[r2SCAN+rVV10] NbS2 (No. 63): distance between the nearest niobium and sulfur atoms = 2.47 Å